Simulation summary

Sc2IrNi3 intermetallic (space group R-3m) by PBEsol+DMFT → highest long-lived on-site d-electron moment in the paramagnetic (PM) phase 0.090 μ_B, maximum instantaneous local moment of a d shell 1.030 μ_B, quasiparticle mass enhancement 1.302
Cs2NbCl4I2 (space group I4/mmm) by PBEsol+DMFT → highest long-lived on-site d-electron moment in the paramagnetic (PM) phase 0.954 μ_B, maximum instantaneous local moment of a d shell 1.646 μ_B